First-principles data

At the PBE level, ilmenite (TiFeO3) shows a volume of the unit cell (hexagonal axes, Z = 6) of 315.5 Å³ and a volume per atom of 10.52 Å³.
According to PBE, Co3PdGe4 (space group C2/m, monoclinic) has a volume of the unit cell (Z = 2) of 227.0 Å³.
At the PET-OMAD-S (machine-learned potential) level, KAgSe (space group P4/nmm, tetragonal) shows a conventional cell volume (Z = 2) of 150.3 Å³ and a volume per atom of 25.06 Å³.
At the MEAM (force field) level, CoPt (space group R-3m, rhombohedral) shows a cell volume V (hexagonal axes) of 81.72 Å³, a number of atoms in the cell of 6 and a volume per atom of 13.62 Å³.
At the revPBE level, PtPdNi2Si4 (space group Pm, monoclinic) shows a unit cell volume (Z = 1) of 112.2 Å³ and a volume per atom of 14.03 Å³.
According to r2SCAN, Cs2PdTe2 (space group Immm, orthorhombic) has a unit cell volume (Z = 2) of 391.2 Å³ and a volume per atom of 39.12 Å³.
At the PBE level, α-PbO2-type tin dioxide (space group Pbcn, orthorhombic) shows a unit-cell volume of 147.1 Å³ and a number of atoms in the cell of 12.
At the HSE06 level, MoSi2C3 (space group P3m1, trigonal) shows a unit-cell volume (6 atoms) of 66.37 Å³.
According to WC, MgZnIn (space group P-62m) has a cell volume V of 179.1 Å³, a number of atoms in the cell of 9 and a volume per atom of 19.90 Å³.
According to HSE06, CsKNaSb (space group P-3m1) has a conventional cell volume of 337.2 Å³ and a number of formula units Z of 2.
According to r²SCAN+rVV10, ErAgTe2 (space group P-42_1m, tetragonal) has a cell volume V (Z = 2) of 229.2 Å³.
According to MACE-MPA-0 (machine-learned potential), STO (space group R3m, rhombohedral) has a volume of the conventional unit cell (hexagonal axes) of 185.6 Å³ and a number of formula units Z of 3.
According to r²SCAN+rVV10, Ta2VBi (space group I4/mcm) has a volume of the conventional unit cell of 593.9 Å³, a number of formula units Z of 8 and a volume per atom of 18.56 Å³.
According to r²SCAN+rVV10, TiSSe (space group P2_1/m, monoclinic) has a unit-cell volume of 124.9 Å³ and a number of formula units Z of 2.
At the PET-OMAD-S (machine-learned potential) level, WMo3N4 (space group P-6m2) shows a cell volume V (8 atoms) of 79.05 Å³ and a volume per atom of 9.881 Å³.
At the SevenNet-0+D3(BJ) (machine-learned potential) level, dibromogermane (space group C2/c, monoclinic) shows a unit cell volume of 960.3 Å³, a number of formula units Z of 8 and a volume per atom of 24.01 Å³.
At the rVV10+U level, cubic ZrO2 (space group Fm-3m) shows a unit cell volume (Z = 4) of 135.9 Å³ and a volume per atom of 11.33 Å³.
At the LDA level, In2NP (space group P-4m2, tetragonal) shows a unit cell volume of 78.10 Å³ and a number of formula units Z of 1.
According to r2SCAN, Hf5Ru8In5 (space group I4/m, tetragonal) has a unit-cell volume (36 atoms) of 651.2 Å³.
At the PBEsol level, TiZrGe (space group Ima2, orthorhombic) shows a cell volume V (12 atoms) of 212.4 Å³.
At the r2SCAN level, Ba3Mg4La (space group P4/mmm, tetragonal) shows a unit cell volume of 311.5 Å³ and a number of formula units Z of 1.
According to MACE-MPA-0 (machine-learned potential), Cd2Zn2S3Te (space group P3m1, trigonal) has a unit cell volume of 202.5 Å³, a number of formula units Z of 1 and a volume per atom of 25.31 Å³.
According to r2SCAN, In2Sc3AlN6 (space group Pm, monoclinic) has a cell volume V (Z = 1) of 136.5 Å³ and a volume per atom of 11.37 Å³.
At the HISS+SOC level, AuCu5 (space group P-62m, hexagonal) shows a volume of the conventional unit cell of 77.86 Å³, a number of formula units Z of 1 and a volume per atom of 12.98 Å³.